{"compound": "ZrTaAu", "space_group": "P4/nmm, No. 129", "method": "DFT-r2SCAN", "λ at the reflectance dip [nm]": 580, "reflectance at the dip [%]": 48}
{"compound": "Fe4Rh5Au", "space_group": "P4/mmm, No. 123", "method": "DFT-r2SCAN", "saturation magnetization [T]": 1.55, "spin polarization of the density of states at the Fermi level [%]": -62}
{"compound": "W2RuB2", "space_group": "P4/mbm, No. 127", "method": "PBEsol+SOC", "density of states N(E) averaged over approximately E_F ± 0.2 eV [states/eV per atom]": 0.628}
{"compound": "Rb3AcNp2O9", "space_group": "P-3m1, No. 164", "method": "DFT-r2SCAN", "in-plane electron effective mass m*_ab [mₑ]": 4.7, "electron effective mass along c [mₑ]": 35}
{"compound": "Zn2PaI8", "space_group": "C2/m, No. 12", "method": "r2SCAN+rVV10", "E_form [eV atom⁻¹]": -0.82}
{"compound": "ordered W0.5Mo0.5Te2", "space_group": "Cmm2, No. 35", "method": "r2SCAN+rVV10 shifted to the HSE06 gap", "theoretical absorption onset relative to the band gap [eV]": 0.08, "photon energy at which the direct absorption coefficient reaches 10 μm⁻¹ [eV]": 1.52, "coefficient of direct absorption for 589 nm light [per μm]": 24, "ideal solar cell efficiency η (thickness L = 0.5 μm, direct absorption) [%]": 30.5}
{"compound": "Y2PdGa2", "space_group": "C2/m, No. 12", "system": "(010) surface plane, slab thickness = 6.4 Å", "method": "DFT-PBEsol", "electron work function [eV]": 3.80}
{"compound": "GdAgTe2", "space_group": "P-42_1m, No. 113", "system": "temperature: 300, mass of: Ag, mass: 197.0", "method": "Boltzmann equation in r2SCAN, with Ag's mass set to 197", "remark": "without scattering by spins", "κ_L along b at 300 K (r2SCAN, phonon BTE, modified mass for one element) [W/m-K]": 0.78, "lattice thermal conductivity along the c axis at 300 K (BTE, r2SCAN, one element's mass modified) [W/m-K]": 0.72}
{"compound": "InGeTe3", "space_group": "R-3", "method": "rev-vdW-DF2", "magnetization M [μB per atom]": 0.00}
{"compound": "RbPbMn2Br8", "space_group": "P-3", "method": "DFT-HSE06", "largest unsigned sphere-projected magnetic moment among manganese sites [μB]": 4.33, "largest unsigned sphere-projected magnetic moment among lead sites [μB]": 0.12}
{"compound": "La2CuZnO6", "space_group": "R-3, No. 148", "method": "DFT-HSE06", "theoretical E_g (one spin channel) [eV]": 1.65}
{"compound": "CsCuS3", "space_group": "C2/c, No. 15", "method": "r2SCAN+rVV10", "magnetization M [μB per atom]": 0.00}
{"compound": "CaLaAgSe2S", "space_group": "Cmcm, No. 63", "system": "(132) surface plane", "method": "DFT-r2SCAN", "specific surface energy [J m⁻²]": 0.63}
{"compound": "CuAu-ordered copper aluminum disulfide", "system": "Co-on-Cu substitution, 1 in every 16 substituted", "method": "SevenNet-l3i5 (machine-learned potential)", "ΔE_sub [eV]": 0.81}
{"compound": "Sc2BAlN4", "space_group": "P3m1, No. 156", "method": "HSE06+BSE", "E_b (lowest direct exciton) [eV]": 0.372, "lowest optically allowed excitonic transition energy [eV]": 3.462, "BSE refractive index at 589 nm": 2.570}
{"compound": "Ta4C3Se2", "space_group": "P-3m1, No. 164", "method": "r2SCAN+D4", "magnetization M [μB per atom]": 0.00}
{"compound": "LaBS3", "space_group": "C2/m, No. 12", "method": "DFT-r2SCAN", "zz component of the La electric-field-gradient tensor in its principal axis system [×10²¹ V/m²]": 10.4, "La-site field-gradient asymmetry parameter": 0.36, "absolute value of eQV_zz/h at the lanthanum nucleus [MHz]": 51.8, "highest La NQR frequency [MHz]": 11.0, "zz component of the B electric-field-gradient tensor in its principal axis system [×10²¹ V/m²]": 0.25, "B-site field-gradient asymmetry parameter": 0.32}
{"compound": "Y3AlC3", "space_group": "Pmma, No. 51", "method": "r2SCAN + SOC", "remark": "The undoped crystal's own electrons and holes change the coefficient by 10 μV/K or more up to 10²¹ per cm³ at 300 K, up to 10²¹ at 600 K and up to 10²¹ at 900 K, and the second set's often at heavier doping and lower temperature too. Those values, of which some even have their sign reversed, hang on the overlap, and on giving electrons and holes the same relaxation time. r2SCAN can close a real gap. HSE06 gives these bands no gap", "thermopower of the undoped material at 300 K assuming DOS-proportional scattering [uV/K]": -3, "thermopower of the undoped material at 600 K assuming DOS-proportional scattering [uV/K]": -5, "thermopower of the undoped material at 900 K assuming DOS-proportional scattering [uV/K]": -6}
{"compound": "Ac2PoO2", "space_group": "I4/mmm, No. 139", "method": "DFT-r2SCAN", "average surface energy of the equilibrium crystal shape [J m⁻²]": 0.67, "Wulff shape flatness": 1.37, "elongation of the Wulff polyhedron": 1, "Wadell sphericity of the Wulff polyhedron": 0.90, "nanoparticle formation energy (size 5 nm) [eV atom⁻¹]": -3.044}
{"compound": "Ca4Ni4Cd", "space_group": "C2/m, No. 12", "method": "MACE-MPA-0 (machine-learned potential)", "G_Hill [GPa]": 23.10, "VRH Young's modulus [GPa]": 59.27, "ν_H": 0.283, "isotropic aggregate V_P [km s⁻¹]": 4.207, "polycrystalline transverse sound velocity [km s⁻¹]": 2.315, "Debye characteristic temperature from elastic data [K]": 275.3}
{"compound": "C18H6S3", "space_group": "P2_1, No. 4", "method": "DFT-HSE06", "theoretical E_gap [eV]": 3.25}
{"compound": "CuIr2O6", "space_group": "P321, No. 150", "method": "r2SCAN+U", "plasma frequency [eV]": 1.58, "Fermi-surface rms average of v_F [×10⁵ m/s]": 1.28, "bulk resistivity × electron mean free path [×10⁻¹⁶ Ω m²]": 28.7, "minimum plasma frequency [eV]": 1.27, "ω_p,max [eV]": 2.06, "ρλ product along the best axis [×10⁻¹⁶ Ω m²]": 17.5}
{"compound": "ZnGaF6", "space_group": "R-3, No. 148", "method": "DFT-r2SCAN", "G-modulus [GPa]": 35.7, "tensile modulus [GPa]": 82.0, "Poisson coefficient": 0.15, "ρ_calc [g/cm^3]": 4.43, "incompressibility K [GPa]": 34.6, "A_U": 2.4}
{"compound": "Na2LiPuCl6", "space_group": "R3, No. 146", "method": "r2SCAN+rVV10", "electron DOS effective mass [mₑ]": 21, "effective density of states in the conduction band at 300 K [cm^-3]": 2.4e+21, "energy separation to the next conduction band of the same spin [eV]": 0.01, "energy offset to the CBM of the other spin channel [eV]": 1.64, "effective hole mass for density of states calculations [mₑ]": 28, "valence-band effective DOS at 300 K [cm^-3]": 3.7e+21}
{"compound": "WMo3Te4Se4", "space_group": "P3m1, No. 156", "method": "r2SCAN+rVV10", "average Bader volume of W [Å3]": 16.2, "average Bader volume of Mo [Å3]": 14.8, "average Bader volume of Te [Å3]": 28.6, "average Bader volume of Se [Å3]": 25.3}
{"compound": "BaSrCu2Ge2", "space_group": "P-3m1, No. 164", "method": "DFT-r2SCAN", "bandwidth of hyperbolic dispersion [eV]": 0.16, "average interband ε₂ between 800 and 2500 nm": 16}
{"compound": "Mn22FeC6", "space_group": "Fm-3m, No. 225", "method": "DFT-r2SCAN", "zz component of the Fe electric-field-gradient tensor in its principal axis system [×10²¹ V/m²]": 1.09, "Fe-site field-gradient asymmetry parameter": 0.60, "zz component of the C electric-field-gradient tensor in its principal axis system [×10²¹ V/m²]": 0.62, "C-site field-gradient asymmetry parameter": 0.38}
{"compound": "TiPt9In2", "space_group": "P4/mmm, No. 123", "method": "DFT-r2SCAN", "resistivity × MFP, worst axis [×10⁻¹⁶ Ω m²]": 20.2}
{"compound": "Pt2Ga2Al", "space_group": "P-3m1, No. 164", "method": "DFT-r2SCAN", "density of states at the Fermi level [per eV per atom]": 0.18}
{"compound": "cubic TaC(100)/β-Mo2N(001), coincidence cell 2", "method": "r2SCAN+rVV10", "separation work [J m⁻²]": 2.62, "shortest distance across the interface [Å]": 2.16, "work function of TaC minus that of Mo2N [eV]": -0.0343}
{"compound": "CdI2-type tin diselenide", "system": "temperature: 900, bands: hse06", "method": "Boltzmann transport with scattering in proportion to the density of states (r2SCAN's bands fitted to HSE06's, with spin-orbit coupling)", "thermopower of the undoped material at 900 K with DOS-proportional scattering [uV/K]": -516}
{"compound": "FeGe2F6", "space_group": "C2/c, No. 15", "method": "r2SCAN+U+rVV10", "E_form [eV atom⁻¹]": -2.20}